Cs2PbS2O8 in R-3m / r2SCAN / unit cell volume (hexagonal axes): 655.6 Å³ / number of formula units Z: 3
MnIrRhSn in Pmmm, No. 47 / r2SCAN (remark: not the ground state) / unit cell volume: 61.93 Å³ / number of formula units Z: 1
Ba12Ag6Al in Im-3, No. 204 / r2SCAN / cell volume: 1603 Å³ / number of atoms in the cell: 38 / volume per atom: 42.19 Å³
ScCoPt2 in P4/mmm / HSE06 (remark: doubtful) / unit cell volume (Z = 1): 61.22 Å³
C6H3I2NSe3 in P-1 / r²SCAN+D3(BJ) / unit cell volume: 545.6 Å³ / number of formula units Z: 2
M-type LuTaO4 in C2/c / PBE / volume of the unit cell: 287.5 Å³ / number of formula units Z: 4
ordered Al0.625In0.375P0.75As0.25 in C2, No. 5 / PET-MAD-S 1.6+D3(BJ) (machine-learned potential) / conventional cell volume: 723.0 Å³ / number of atoms in the cell: 32 / volume per atom: 22.59 Å³
ordered In0.25Al0.75As0.25Sb0.75 in Cm, No. 8 / r2SCAN / volume of the conventional unit cell: 463.4 Å³ / number of atoms in the cell: 16
uranium dibismuthide (UBi2) in Pnma, No. 62 / r2SCAN / unit-cell volume (Z = 4): 372.8 Å³
magnetite (ferrosoferric oxide) in Fd-3m, No. 227 / HSE06+D3 (remark: D3 may have made this false) / volume of the unit cell (Z = 8): 585.8 Å³
La2Ni2In in P4/mbm, No. 127 / MACE-MPA-0 (machine-learned potential) / volume of the conventional unit cell: 228.0 Å³ / number of atoms in the cell: 10 / volume per atom: 22.80 Å³
BaS2O in Aea2, No. 41 / HSE06 / conventional cell volume (Z = 4): 433.4 Å³